First-principles data

Within r2SCAN, La5Pt6In11 [Cmmm] is found to have an average atomic basin volume of lanthanum from Bader analysis of 22.8 Å³, an average atomic basin volume of platinum from Bader analysis of 25.6 Å³ and an average atomic basin volume of indium from Bader analysis of 22.8 Å³.